1. Al3NiGe in R-3m, rhombohedral: r2SCAN meta-GGA unit cell volume (hexagonal axes) 255.0 Å³, number of atoms in the cell 15, volume per atom 17.00 Å³
2. hollandite-type Cr4KO8: PBE+U unit cell volume 296.7 Å³, number of formula units Z 2
3. SnSc2MgO6 in P-3m1, trigonal: HSE06+D3 unit cell volume (Z = 1) 122.2 Å³
4. YCuS2 in P3m1: HSE06 hybrid DFT conventional cell volume 81.94 Å³, number of atoms in the cell 4
5. MoSSe in P-6m2, hexagonal: PBE+D3(BJ) volume of the unit cell (6 atoms) 110.6 Å³, volume per atom 18.43 Å³
6. Ag4Ta3Sc in I4mm, tetragonal: SOGGA11 volume of the unit cell (Z = 2) 300.9 Å³
7. Au3Ag2Pt13B2 in P31m, trigonal: r2SCAN meta-GGA unit cell volume 301.2 Å³, number of atoms in the cell 20
8. Be7Zn3Cu20O40 in P3m1, trigonal: r2SCAN meta-GGA conventional cell volume (70 atoms) 646.1 Å³
9. KBa in Pm-3m: PET-OMAD-S (machine-learned potential) unit-cell volume (Z = 1) 131.7 Å³
10. HgMn4 in I4/m, tetragonal: r2SCAN meta-GGA conventional cell volume 161.4 Å³, number of formula units Z 2
11. Ga2Co3La in P6/mmm, hexagonal: DFT (PBE) unit cell volume (Z = 3) 281.2 Å³
12. Hg2Cs2Br2ICl3 in Pm, monoclinic: HSE06 hybrid DFT (remark: doubtful: it relaxed to a cell whose proportions differ from the given one's by over 8%) unit cell volume 449.7 Å³, number of formula units Z 1